Calculated properties

CuBaP (space group P63/mmc, #194) by HSE06 with spin–orbit coupling => undoped Seebeck coefficient with scattering by density of states (300 K) 49 μV/K, undoped Seebeck coefficient with scattering by density of states (600 K) 50 μV/K, undoped Seebeck coefficient with scattering by density of states (900 K) 44 μV/K
hafnium triselenide (space group P21/m, #11) by r2SCAN with spin–orbit coupling (remark: The undoped crystal's own electrons and holes change the coefficient by 10 μV/K or more up to 10¹⁹ per cm³ at 600 K and up to 10²⁰ at 900 K, and the second set's often at heavier doping and lower temperature too. Those values, of which some even have their sign reversed, hang on the gap, and on giving electrons and holes the same relaxation time. r2SCAN usually makes a gap too narrow. HSE06 gives these bands a gap of 0.79 eV) => undoped Seebeck coefficient with scattering by density of states (300 K) 151 μV/K, undoped Seebeck coefficient with scattering by density of states (600 K) -97 μV/K, undoped Seebeck coefficient with scattering by density of states (900 K) -143 μV/K